Computed values

| Formula | Space group | measured | Functional | Remark | Result |
|---|---|---|---|---|---|
| SnHf48Mg15N16 | Fmm2 | - | DFT-r2SCAN | - | density 10.86 g/cm^3; formation energy ΔEcp relative to the most competing phases 93 meV per atom; E_coh 5.90 eV atom⁻¹; density of states at the Fermi energy 0.55 per eV per atom |
| Ga3NiCa2 | Cm | - | DFT-r2SCAN | - | density 4.85 g/cm^3; formation energy ΔEcp relative to the most competing phases 41 meV per atom; E_coh 3.40 eV atom⁻¹; density of states at the Fermi energy 0.38 per eV per atom |
| amorphous Bi63Ti24Ge13 oxide | - | - | r2SCAN+rVV10 | a learned potential made the glass | density 7.164 g/cm^3; Young modulus 60.327 GPa; mean coordination of the cations 5.289; mean nearest-neighbour bond distance 2.165 angstrom; formation energy per atom (E_form) -1.919 eV atom⁻¹ |
| SnHf4C3 | P6_3/mmc | - | DFT-r2SCAN | - | density 12.10 g/cm^3; formation energy ΔEcp relative to the most competing phases 1 meV per atom; E_coh 7.47 eV atom⁻¹; density of states at the Fermi energy 0.28 per eV per atom |
| CaCs2S2 | Ibam | - | DFT-r2SCAN | - | density 3.225 g/cm^3; nearest-neighbor distance averaged over all atoms 3.018 angstrom; lattice parameter a 7.715 angstrom; b lattice parameter 13.88 angstrom; c 7.115 angstrom; average of the 2 shortest interatomic distances from the S site 2.715 angstrom |
| silica | P2_1 | SiO2 (phase not stated): cohesive energy 1861.3 kJ/mol (atomization enthalpy from thermochemical formation enthalpies); SiO2 (γ-tridymite (orthorhombic)): density 2.26 g/cm³ (293 K) | DFT-r2SCAN | - | density 2.04 g/cm^3; formation energy ΔEcp relative to the most competing phases 12 meV per atom; E_coh 6.46 eV atom⁻¹ |
| Bi2ZnB2O7 | Pba2 | density 7.036 g/cm³ (orthorhombic, single crystal) | DFT-r2SCAN | - | density 7.01 g/cm^3; formation energy ΔEcp relative to the most competing phases -6 meV per atom; E_coh 5.13 eV atom⁻¹ |
| Ti5TaZn4 | P4/mmm | - | DFT-r2SCAN | - | density 7.12 g/cm^3 |